With AMSET without the carriers' screening of phonons (r2SCAN's bands fitted to HSE06's, with spin-orbit coupling), we obtain for Cd₂SeS [P3m1] a μ_p at 600 K from AMSET of 9 cm2/V·s, a (S²σ)_max for hole doping (AMSET, T = 600 K) of 6.0 μW/(cm K²), a Seebeck coefficient calculated with AMSET at 600 K and a hole concentration of 10¹⁹ cm⁻³ of 384 μV/K, a dimensionless figure of merit at 600 K, optimized over hole concentration, for an assumed phonon thermal conductivity of 0.25, a hole mobility μ_h at 600 K along the second-highest-mobility axis (AMSET) of 11 cm2/V·s and a polar optical phonon scattering rate of holes in the pure crystal at 600 K of 212.1 per ps.